DFT results

ScNi₄P₂ in No. 136 was studied in r²SCAN, where its resistivity–mean free path product along the worst axis equals 19.3 ×10⁻¹⁶ Ω m².
La₂Ga₄Al₃ in No. 64 was studied in r²SCAN, where its resistivity–mean free path product along the worst axis equals 29.4 ×10⁻¹⁶ Ω m².
Within r²SCAN, Mg₄RuIrSi₂ in No. 187 is found to have a resistivity–mean free path product along the worst axis of 45.1 ×10⁻¹⁶ Ω m².
Within r²SCAN, Ta2Nb5Mo4 in C2/m is found to have a resistivity–mean free path product along the worst axis of 10.0 ×10⁻¹⁶ Ω m².
Within r²SCAN, Nb₂Rh₅Ga in No. 55 is found to have a resistivity–mean free path product along the worst axis of 72.7 ×10⁻¹⁶ Ω m².
MgAu₃Zn₂ in No. 123 was studied in r²SCAN, where its resistivity–mean free path product along the worst axis equals 12.5 ×10⁻¹⁶ Ω m².
Gd₂RuAl₃ in No. 194 was studied in r²SCAN, where its resistivity–mean free path product along the worst axis equals 25.0 ×10⁻¹⁶ Ω m² and its transport spin polarization P_t equals -8 %.
Within r²SCAN, YPdIn in No. 62 is found to have a resistivity–mean free path product along the worst axis of 28.2 ×10⁻¹⁶ Ω m².